DFT results

We ran PET-OMat-S (machine-learned potential) on In₂Cu in Fm3̄m and found that its unit-cell volume (Z = 4) is 258.6 Å³.
We ran r2SCAN on Be₄MnSc in P6₃mc and found that its conventional cell volume is 132.8 Å³ and its number of atoms in the cell is 12.
When K8Sb2O9 in C2/m is calculated with r2SCAN, the volume of the unit cell is 769.5 Å³ and the number of formula units Z is 2.
We ran MACE-MPA-0+D3(BJ) (machine-learned potential) on GaIn₃Te₄ in Cm and found that its unit-cell volume is 541.4 Å³, its number of formula units Z is 2 and its volume per atom is 33.84 Å³.
When wurtzite GaN in P63mc is calculated with GFN1-xTB (tight binding), the volume of the conventional unit cell is 51.83 Å³ and the number of atoms in the cell is 4.
When MnGaCr4S8 in F-43m is calculated with r2SCAN, the unit cell volume is 1018 Å³, the number of atoms in the cell is 56 and the volume per atom is 18.18 Å³.
When Bi₂RbNaSe₄ in C2 is calculated with r2SCAN, the unit cell volume (16 atoms) is 527.0 Å³.
When CdSeO4 in Cmcm is calculated with optPBE-vdW, the conventional cell volume (24 atoms) is 357.7 Å³ and the volume per atom is 14.90 Å³.
When ScAlO3 in R32 is calculated with PBE, the unit cell volume (hexagonal axes, 30 atoms) is 307.9 Å³ and the volume per atom is 10.26 Å³.
We ran r2SCAN on Ni6RhZn in P4/mmm and found that its cell volume V is 90.08 Å³, its number of atoms in the cell is 8 and its volume per atom is 11.26 Å³.
We ran PBEsol on ZnCdGe₂O₆ in R3 and found that its unit cell volume (hexagonal axes) is 320.4 Å³ and its number of atoms in the cell is 30.
We ran r²SCAN+rVV10 on CrCuCs₂S₄ in C2/c and found that its unit-cell volume is 883.5 Å³ and its number of formula units Z is 4.
When rock-salt NaF in Fm-3m is calculated with PW91, the volume of the unit cell is 102.2 Å³ and the number of formula units Z is 4.
When InLi₂CaS₄ in I4̄2m is calculated with r²SCAN+D3(BJ), the unit cell volume (Z = 2) is 327.8 Å³.
When SrSn2TeS2 in C2 is calculated with PBEsol, the unit cell volume is 330.1 Å³, the number of atoms in the cell is 12 and the volume per atom is 27.51 Å³.
When barium metaniobate in Pbcn is calculated with HSE06, the cell volume V (Z = 4) is 531.0 Å³.
We ran PBE on InAg₂ in P6₃/mmc and found that its cell volume (Z = 2) is 118.6 Å³ and its volume per atom is 19.77 Å³.
When Zn3Al2S6 in C2 is calculated with r2SCAN, the conventional cell volume is 447.7 Å³ and the number of atoms in the cell is 22.
When TiBiO₃ in R3̄c is calculated with MACE-MPA-0 (machine-learned potential), the cell volume V (hexagonal axes, Z = 6) is 375.8 Å³.
We ran PBEsol+D3 on zinc-blende CdTe in F-43m and found that its unit cell volume is 262.8 Å³, its number of atoms in the cell is 8 and its volume per atom is 32.85 Å³.
We ran r2SCAN on rhombohedral Ca3SiO5 in R3m and found that its cell volume (hexagonal axes) is 1103 Å³ and its number of formula units Z is 9.
When PdTlBr₃ in Pbam is calculated with r²SCAN+rVV10, the cell volume is 547.8 Å³, the number of atoms in the cell is 20 and the volume per atom is 27.39 Å³.
When calcium metavanadate in C222 is calculated with r2SCAN, the unit cell volume (54 atoms) is 735.5 Å³.
When GaWI₆ in F4̄3m is calculated with WC, the volume of the unit cell is 1259 Å³ and the number of formula units Z is 4.